Compound	Symmetry	Functional	Result
TlGaSiO4	P63	r2SCAN	electric field gradient (EFG) V$_{zz}$ at thallium nuclei -3.76 ×10²¹ V/m²; electric field gradient asymmetry η at the thallium nucleus 0.00; electric field gradient (EFG) V$_{zz}$ at gallium nuclei 1.60 ×10²¹ V/m²; electric field gradient asymmetry η at the gallium nucleus 0.00; Ga quadrupolar coupling constant C$_{Q}$ (absolute value) 6.63 MHz; highest Ga NQR frequency 3.32 MHz
monoclinic ReSr$_{3}$O$_{6}$	P2$_{1}$/c	r2SCAN	electric field gradient (EFG) V$_{zz}$ at rhenium nuclei 19.3 ×10²¹ V/m²; electric field gradient asymmetry η at the rhenium nucleus 0.65; Re quadrupolar coupling constant C$_{Q}$ (absolute value) 904 MHz; highest Re NQR frequency 254 MHz
monoclinic CuMgLa	C2/m	r2SCAN	electric field gradient (EFG) V$_{zz}$ at lanthanum nuclei 3.98 ×10²¹ V/m²; electric field gradient asymmetry η at the lanthanum nucleus 0.69; La quadrupolar coupling constant C$_{Q}$ (absolute value) 19.8 MHz; highest La NQR frequency 4.03 MHz; electric field gradient (EFG) V$_{zz}$ at magnesium nuclei 0.71 ×10²¹ V/m²; electric field gradient asymmetry η at the magnesium nucleus 0.79
orthorhombic ZrGeTeSe$_{3}$	Cmc2$_{1}$	r2SCAN+rVV10	electric field gradient (EFG) V$_{zz}$ at zirconium nuclei -2.96 ×10²¹ V/m²; electric field gradient asymmetry η at the zirconium nucleus 0.63; Zr quadrupolar coupling constant C$_{Q}$ (absolute value) 12.6 MHz; highest Zr NQR frequency 3.55 MHz; electric field gradient (EFG) V$_{zz}$ at germanium nuclei -12.2 ×10²¹ V/m²; electric field gradient asymmetry η at the germanium nucleus 0.26